Al2Zn2Ba in P4/mmm
functional: hybrid DFT (HSE06)
cell volume: 112.9 Å³
number of atoms in the cell: 5

Zn4Ta2O9 in Pbcn
functional: DFT (r2SCAN)
cell volume (60 atoms): 660.6 Å³

AlSi2C2N in P3m1
functional: DFT (r2SCAN)
cell volume: 124.3 Å³
number of atoms in the cell: 12
volume per atom: 10.36 Å³

Co2NbSi2 in I4/mmm
functional: rMS-RPBEl
cell volume: 126.1 Å³
number of atoms in the cell: 10

AgCdYCa in F-43m
functional: DFT-LDA
cell volume: 373.6 Å³
number of atoms in the cell: 16
volume per atom: 23.35 Å³

Al2GaSb3 in P31m
functional: DFT (PBEsol)
cell volume: 347.3 Å³
number of atoms in the cell: 12

Ca2UN3 in C2/m
functional: DFT (r2SCAN)
cell volume (Z = 4): 359.5 Å³
volume per atom: 14.98 Å³

ScMg in R-3m
functional: DFT (PBEsol)
cell volume (hexagonal axes, 6 atoms): 135.7 Å³

Cd3MgTe4 in Pc
functional: DFT (r2SCAN)
cell volume: 557.7 Å³
number of atoms in the cell: 16
volume per atom: 34.86 Å³

Mo5Nb in P2/m
functional: PET-MAD-S 1.6 (machine-learned potential)
cell volume: 96.37 Å³
number of atoms in the cell: 6

MnPtPd2 in P4/mmm
functional: DFT (r2SCAN)
cell volume (Z = 1): 59.51 Å³

LiRb2CsF4 in Imm2
functional: DFT (r2SCAN)
cell volume: 323.5 Å³
number of formula units Z: 2

ThYN2 in P4/mmm
functional: PET-MAD-S 1.6 (machine-learned potential)
cell volume (Z = 1): 63.90 Å³

SnGa2MgN4 in I-4
functional: DFT (r2SCAN)
cell volume: 201.0 Å³
number of atoms in the cell: 16

Mg4SnGeO8 in F-43m
functional: MACE-MPA-0 (machine-learned potential)
cell volume (56 atoms): 622.0 Å³
volume per atom: 11.11 Å³

cubic perovskite CdRbF3
functional: r²SCAN+D4
cell volume: 85.53 Å³
number of atoms in the cell: 5

triclinic CaGe2O5
functional: PET-MAD-S 1.6 (machine-learned potential)
cell volume: 181.8 Å³
number of formula units Z: 2
volume per atom: 11.36 Å³

Al6W2Ti in C222
functional: PET-MAD-S 1.6 (machine-learned potential)
cell volume (Z = 2): 279.1 Å³

WV in Cmmm
functional: PET-OMat-S (machine-learned potential)
cell volume (Z = 2): 59.36 Å³

ZnNi6Y12 in Im-3
functional: DFT (r2SCAN)
cell volume (Z = 2): 906.3 Å³
volume per atom: 23.85 Å³

AlRu2Mg2 in I4/mmm
functional: DFT (r2SCAN)
cell volume: 157.5 Å³
number of formula units Z: 2
volume per atom: 15.75 Å³

TaCoCu4 in F-43m
functional: optB86b-vdW
cell volume: 295.8 Å³
number of formula units Z: 4

MoPNSe3 in Pmma
functional: r²SCAN+rVV10
cell volume (12 atoms): 280.7 Å³

Sr4SbAsO in I4mm
functional: r²SCAN+rVV10
cell volume (14 atoms): 404.9 Å³
volume per atom: 28.92 Å³

Ti5Ga11 in P4mm
functional: DFT (r2SCAN)
cell volume: 246.2 Å³
number of atoms in the cell: 16

MnKO2 in P2_1/m
functional: hybrid DFT (HSE06)
cell volume: 114.0 Å³
number of atoms in the cell: 8
volume per atom: 14.25 Å³

B2 ZnAu in Pm-3m
functional: PW91
cell volume: 32.47 Å³
number of atoms in the cell: 2

tetragonal rutile VO2
functional: HSE12s
cell volume: 57.61 Å³
number of atoms in the cell: 6

Ti6Al2C in P-62m
functional: DFT-LDA
cell volume: 128.8 Å³
number of atoms in the cell: 9

NaKH2Te2 in Pm
functional: DFT (PBE)
cell volume (6 atoms): 174.2 Å³
volume per atom: 29.03 Å³

TiBaO3 in C222_1
functional: DFT (r2SCAN)
cell volume (60 atoms): 799.1 Å³

NiPt2Zr in I4/mmm
functional: rev-vdW-DF2
cell volume (8 atoms): 123.2 Å³
volume per atom: 15.40 Å³